| compound | functional | remark | result |
|---|---|---|---|
| hexagonal V2AlC(0001)/trigonal PtSe2(0001) stack | r2SCAN+rVV10 | - | work of separation 2.53 J/m²; shortest distance across 2.36 Å; contact potential 0.0490 eV |
| delafossite PtCoO2(01-12)/H-phase Ti2AlN(10-10) stack | r2SCAN+rVV10 | - | work of separation 2.32 J/m²; shortest distance across 1.96 Å; contact potential 1.16 eV |
| zircon-type CaCrO4(100)/tetragonal CuGaS2(101) stack | r2SCAN+rVV10 | - | work of separation 0.382 J/m²; shortest distance across 1.94 Å; interface dipole -0.358 eV |
| cubic HfB12(110)/β-TeO3(01-12) stack | r2SCAN+rVV10 | this method failed a lab check: work of separation | work of separation 6.18 J/m² |
| rhombohedral AlF3(10-11)/rhombohedral NaNO3(0001) stack | r2SCAN+rVV10 | - | work of separation 1.07 J/m²; shortest distance across 2.05 Å; interface dipole 2.32 eV |
| Sn(100) on MoO2(100) (tugarinovite structure) | r2SCAN+rVV10 | - | work of separation 0.84 J/m²; work of adhesion (at most twice the metal's surface energy) 0.84 J/m²; contact angle 65 degrees; spacing 2.10 Å |
| rhombohedral KSmS2(10-14)/tetragonal BaTiO3(210) stack | r2SCAN+rVV10 | - | work of separation 1.31 J/m²; shortest distance across 2.35 Å; interface dipole -0.0772 eV |
| tetragonal Mn2Au(001)/orthorhombic Ag3PS4(110) stack | r2SCAN+rVV10 | this method failed a lab check: work of separation | work of separation 2.62 J/m² |
| cubic ZnTe(110)/tetragonal AgGaS2(101) stack | r2SCAN+rVV10 | - | work of separation 0.59 J/m²; shortest distance across 2.32 Å; interface dipole -0.22 eV |
| Ga(010) on top of Ta-terminated TaN(10−12) (tungsten carbide structure) | r2SCAN+rVV10 | - | work of separation 3.27 J/m²; work of adhesion (at most twice the metal's surface energy) 2.64 J/m²; contact angle 0 degrees; spacing 1.10 Å |
| cubic LaNi2(110)/tetragonal Ti2N(110) stack | r2SCAN+rVV10 | - | work of separation 3.80 J/m²; shortest distance across 2.31 Å; contact potential -0.74 eV |
| R-3m PtCoO2(0001) on Pm-3m Ca3SnO(110) | r2SCAN+rVV10 | this method failed a lab check: work of separation | work of separation 3.77 J/m² |
| cubic Ca(111)/cubic CaO(100) stack | r2SCAN+rVV10 | this method failed a lab check: work of separation | work of separation 0.549 J/m² |
| rhombohedral RbLuS2(0001)/cubic CeO2(111) stack | r2SCAN+rVV10 | - | work of separation 0.45 J/m²; shortest distance across 3.23 Å; interface dipole -3.21 eV |
| cubic CaO(100)/cubic antiperovskite Ca3PN(100) stack | r2SCAN+rVV10 | - | work of separation 0.841 J/m²; shortest distance across 2.32 Å; interface dipole -0.644 eV |
| cubic YNiBi(100)/cubic BaSnO3(100) stack | r2SCAN+rVV10 | - | work of separation 2.01 J/m²; shortest distance across 1.89 Å; interface dipole 0.422 eV |
| hexagonal Zr3Al3C5(0001)/tetragonal PdHg(110) stack | r2SCAN+rVV10 | - | work of separation 2.69 J/m²; shortest distance across 2.56 Å; contact potential -1.34 eV |
| Ag(111) on BeO(10−10) (wurtzite structure) | r2SCAN+rVV10 | this method failed a lab check: a work of adhesion's change between two substrates | work of separation 0.570 J/m²; work of adhesion (at most twice the metal's surface energy) 0.569 J/m²; contact angle 123 degrees |
| Zn(0001) on GaN(11−20) (wurtzite structure) | r2SCAN+rVV10 | this method failed its lab check | work of separation 1.15 J/m²; work of adhesion (at most twice the metal's surface energy) 1.15 J/m²; contact angle 10 degrees |
| CuZn(110) on top of Sr-terminated SrHfO3(101) (orthorhombic perovskite structure) | r2SCAN+rVV10 | this method failed a lab check: a work of adhesion's change between two substrates | work of separation 1.22 J/m²; work of adhesion (at most twice the metal's surface energy) 1.22 J/m²; contact angle 104 degrees |
| rhombohedral NaYS2(10-14)/tetragonal CuInSe2(110) stack | r2SCAN+rVV10 | - | work of separation 0.561 J/m²; shortest distance across 2.32 Å; interface dipole -1.14 eV |
| cubic ScNiBi(110)/cubic GaP(110) stack | r2SCAN+rVV10 | - | work of separation 1.43 J/m²; shortest distance across 2.24 Å; interface dipole -0.791 eV |
| TaN(10-10) (P-62m)/413 MAX phase AlTi4N3(0001) stack | r2SCAN+rVV10 | - | work of separation 5.76 J/m²; shortest distance across 2.19 Å; contact potential -0.320 eV |
| body-centered cubic Na(111)/trigonal ZrSe2(0001) stack | r2SCAN+rVV10 | this method failed a lab check: work of separation | work of separation 1.14 J/m² |